DFT results

We ran r²SCAN on tetragonal EuO$_4$V in I4$_1$/amd (remark: the magnetic order is undecided) and found that its maximum on-site magnetic moment is 5.93 μB, its μ_0M_s is 0.84 T and its ferromagnetic stabilization energy relative to the lowest competing magnetic order is 0.0 meV per magnetic atom.
When a configurationally random alloy of Mg$_{0.25}$Zn$_{0.75}$TiO$_3$ in R-3 is calculated with r²SCAN, the energy of mixing is -0.7 meV/atom, the mixing enthalpy interaction parameter is -0.019 eV per shared site, the density is 4.87 g/cm3 and the relative volume of mixing ΔV$_{mix}$/V$_{Vegard}$ is 0.0 %.
We ran r²SCAN on Al$_3$Hf$_2$Ir in P2$_1$/m and found that its density is 9.94 g/cm3, its energy above the convex hull of competing phases is 103 meV/atom, its cohesive energy is 5.79 eV per atom and its density of states at the Fermi energy is 0.61 per eV per atom.
We ran PET-OMAD-S (machine-learned potential) on CClLaN$_2$ in P2$_1$/m and found that its ΔE$_f$ is -1.04 eV per atom.